InNaO in P4/mmm / MACE-MPA-0 (machine-learned potential) / cell volume (3 atoms): 50.20 Å³ / volume per atom: 16.73 Å³